First-principles data

Q: What does r2SCAN meta-GGA give for Sc2NS [No. 166]?
A: The phonon-limited resistivity at 300 K along the best direction in r2SCAN is 21.93 μΩ cm, the ratio of the highest to the lowest resistivity by direction in r2SCAN is 1.80, the phonon-limited resistivity at 77 K by Ziman's formula in r2SCAN is 1.46 μΩ cm, the rise of the phonon-limited resistivity with temperature at 300 K in r2SCAN is 0.443 % per K, the Drude lifetime of the electrons at 300 K in r2SCAN is 10.1 fs and the plasma energy in r2SCAN is 4.33 eV.